Computed values

Crystal; Case; Theory; Tensile surface stress τ averaged over in-plane directions [N/m]
cubic Sr2Si; (111) face, Sr-terminated, with Si beneath; r²SCAN; 1.2